Sr3PbO4 (space group Pm-3m)
functional: r2SCAN meta-GGA
computed band gap: 1.85 eV

In2AsSb (space group Pmn21)
functional: PET-OMat-S+D3(BJ) (machine-learned potential)
energy of formation: -0.09 eV per atom

Li2Ni3Si (space group P-3m1)
functional: GGA-PBE
volume: 10.7 Å³ per atom

negatively charged NV center with a side-site germanium atom in diamond strained by (−1%, −1%, 0%) with 0.7% carbon-13 abundance
functional: PBE (216 sites) and PyCCE
nuclear memories per centre: 0.223
Ramsey time T2*: 2.52 µs

D022 TiAl3, +1.5% equibiaxial strain in (001)
functional: EAM (force field)
remark: doubtful: it relaxed to a cell whose proportions differ from the given one's by over 8%
lowest optical phonon at the zone centre (negative if imaginary): 227.6 cm⁻¹

Pb2CdS3 (space group P-3m1)
functional: GGA-PBEsol
remark: doubtful
mean electronic relative permittivity: 14.38
long-wavelength refractive index (mean over directions): 3.792

NaNi3C (space group P6/mmm)
functional: GGA-PBE
energy of formation: 0.14 eV per atom

SiS2 (space group P21/c), nanosheet, 2 ML
functional: PBE+D3(BJ)
cleavage energy: 0.26 J/m²

BaHoCo2O6 (space group R3)
functional: GGA-PBEsol
remark: 4f moments left out
net moment: 0.38 μB per atom

MgGaAl (space group I41/amd)
functional: r2SCAN meta-GGA
energy of formation: -0.04 eV per atom

Li2PdO2 (space group Immm), under uniaxial strain of -2.25% in the [010] direction
functional: LAK
energy relative to the unstrained cell: 2.228 meV/atom
uniaxial stress, positive in tension: -2.616 GPa

Cs2NiI6 (space group P-3m1)
functional: r²SCAN+rVV10
net moment: 0.00 μB per atom

Ti2Sn3S10 (space group C2/m), nanosheet, 2 ML
functional: PBE+D3(BJ)
cleavage energy: 0.39 J/m²

NiCu2Hg (space group P4/mmm)
functional: GGA-PBEsol
elastic constant C13: 128.5 GPa
elastic constant C33: 204.7 GPa
elastic constant C44: 75.62 GPa
Poisson's ratio (Hill average): 0.335
longitudinal speed of sound in a polycrystal: 4.394 km/s
transverse speed of sound in a polycrystal: 2.189 km/s

EuBi3 (space group P4/mmm)
functional: optB88-vdW+U
net moment: 0.00 μB per atom

Pb2HfO6 (space group P42/mnm)
functional: r²SCAN with spin-orbit coupling
band gap with spin-orbit coupling in r2SCAN: 1.43 eV

YGaN2 (space group P-4m2)
functional: GGA-PBEsol
mean electron mass: 0.22 electron masses

Rb2NaAlBr6 (space group Fm-3m)
functional: HSE06 hybrid DFT
computed least direct gap: 3.84 eV
density: 3.63 g/cm³
energy above competing phases: 62 meV/atom

MgCdO2 (space group P4/mmm)
functional: PET-OMAD-S (machine-learned potential)
volume: 11.6 Å³ per atom

SrHgAs2O7 (space group P-1)
functional: r2SCAN meta-GGA
volume: 14.1 Å³ per atom

PrMgSn (space group Pnma)
functional: r2SCAN meta-GGA
volume: 27.5 Å³ per atom

AlSbO4 (space group P3221)
functional: PBE+D3(BJ)
mean electron mass: 0.48 electron masses

Lu2GeWO8 (space group I-4)
functional: HSE06 hybrid DFT
volume: 11.5 Å³ per atom

BaSr2Ge2N2 (space group P21/m)
functional: r²SCAN+rVV10
spin polarisation of the current, negative for the minority spin: 0.0 %
root-mean-square Fermi velocity: 4.94 10⁵ m/s
lowest plasma frequency of any direction: 0.36 eV
resistivity times mean free path: 52.6 10⁻¹⁶ Ω m²
resistivity times mean free path, along the best axis: 18.2 10⁻¹⁶ Ω m²
highest plasma frequency: 3.65 eV